Simulation summary

With BLYP, we obtain for MnFeCo6 [P4/mmm, No. 123] a total spin moment per formula unit of 13.07 μB. Calculations on CuInSeS [I212121] with DFT-r2SCAN yield a magnetic moment of 0.00 μB/formula unit. Calculations on MnPd2Ga [Fm-3m, No. 225] with DFT-HSE06 (remark: another spin order may be lower) yield a net magnetic moment of 4.58 μB per formula unit. With DFT-r2SCAN, we obtain for Ba2TiTaO6 [Fm-3m, No. 225] (remark: the magnetic order is undecided) a total magnetic moment per formula unit of 0.74 μB. With DFT-r2SCAN, we obtain for Ba2AmTiO6 [P4/mmm, No. 123] a magnetic moment per formula unit of 0.00 μB. With DFT-PBEsol, we obtain for Cr2Ru [Fd-3m, No. 227] a net moment of 0.00 μB/formula unit. With DFT-r2SCAN, we obtain for Bi2In3O8 [C2/m, No. 12] (remark: the magnetic order is undecided) a magnetic moment per formula unit of 0.71 μB. With DFT-r2SCAN, we obtain for Mo3VO8 [Pmm2, No. 25] (remark: doubtful; another spin order may be lower) a magnetic moment of 2.54 μB per formula unit. Calculations on CsMnCrF6 [Imma, No. 74] with r2SCAN+U yield a magnetic moment of 0.00 μB/formula unit. With DFT-r2SCAN, we obtain for CsEuZnO3 [Cmcm, No. 63] a net magnetic moment of 6.0 μB/formula unit. Calculations on Cr3Fe3Ga2C2 [P-4m2] with DFT-r2SCAN (remark: another spin order may be lower) yield a total magnetic moment of 11.39 μB per formula unit. With DFT-PBE, we obtain for Na2MnZnP2 [P-4m2, No. 115] a total magnetic moment of 0.00 μB per formula unit. Calculations on Ca3Al2Sb4 [I-42d] with DFT-HSE06 yield a net moment of 0.00 μB/formula unit. With AM05, we obtain for spinel ZnCr2O4 (remark: in its own antiferromagnetic order) a net magnetic moment of 0.00 μB/formula unit. With rev-vdW-DF2, we obtain for Pt2SI2 [I41/amd] a total magnetization per formula unit of 0.00 μB. With DFT-r2SCAN, we obtain for TiNbCN [R3m, No. 160] a net magnetic moment of 0.00 μB per formula unit. Calculations on LaCrO4Cl [P21/c, No. 14] with r2SCAN+U yield a net moment of 0.00 μB/formula unit. With PBE0, we obtain for Ca3Ti2O7 [Cmc21, No. 36] a total magnetic moment per formula unit of 0.00 μB. With HSE12s, we obtain for tetrataenite (NiFe) a net moment per formula unit of 3.98 μB. Calculations on La5Pb3C [P63/mcm, No. 193] with DFT-PBEsol yield a total spin moment per formula unit of 0.00 μB. With DFT-r2SCAN, we obtain for VSi3C4 [Cm] (remark: another spin order may be lower) a total spin moment per formula unit of 1.00 μB. With DFT-r2SCAN, we obtain for Bi4Nb20O13 [P4/mmm, No. 123] a total spin moment of 0.00 μB/formula unit. With DFT-HSE06, we obtain for Tl2BeSnTe4 [I-42m, No. 121] a net moment per formula unit of 0.00 μB. With r2SCAN+rVV10, we obtain for GeAs2Te [R3m, No. 160] a magnetic moment of 0.00 μB/formula unit.